Calculated properties

## Ca4Bi3SbO14 (space group C2/m)
SOGGA11 results
unit-cell volume (44 atoms): 638.3 Å³

## TiSiO4 (space group Pmn21)
rigid-ion Morse (force field) results
unit-cell volume: 112.5 Å³
number of formula units Z: 2